Calculated properties

| Compound | Space group | Case | Functional | Remark | Result |
|---|---|---|---|---|---|
| CsBa2Ta3O10 | P4/mmm | Cs on Ba's site | r2SCAN with HSE06 band edges | further charges may be stable | ε(0/-) − E$_{v}$ 0.71 eV; E$_{c}$ − ε(0/-) 2.67 eV |
| orthorhombic Nb$_{6}$TaTi | Amm2 | - | r2SCAN+SOC | - | calculated E$_{gap}$ 0.0 eV |
| monoclinic Cu$_{2}$F$_{6}$Na | C2/m | - | HSE06 | - | calculated E$_{g}$^dir 1.01 eV |
| triclinic Mo$_{2}$V$_{13}$ | P$\bar{1}$ | - | r2SCAN | - | atomic volume 14 Å³ per atom |
| VFeRhPt | Pmmm | - | PET-OMat-S (machine-learned potential) | - | formation enthalpy -0.4 eV atom⁻¹ |
| tetragonal CaCu$_{2}$Ga$_{2}$ | P4/nmm | - | r2SCAN | - | ν 0.35; D$_{calc}$ 5.85 g/cc; bulk modulus B 78.3 GPa |
| orthorhombic Ag$_{2}$GeS$_{2}$Se | Cmc2$_{1}$ | - | r2SCAN | signs depend on the cell's orientation | electronic contribution to the Pockels coefficient r$_{33}$ -3.33 pm/V; electronic contribution to the Pockels coefficient r$_{51}$ 2.45 pm/V; electronic contribution to the Pockels coefficient r$_{13}$ 2.96 pm/V; electronic contribution to the Pockels coefficient r$_{23}$ 2.25 pm/V; electronic contribution to the Pockels coefficient r$_{42}$ 2.01 pm/V |
| Ca2Rh4GaGe3 | P-4m2 | - | r2SCAN | - | shortest Rh–Ge bond length 2.45 Å; shortest Rh–Ga bond length 2.49 Å; shortest Ca–Rh bond length 3.20 Å |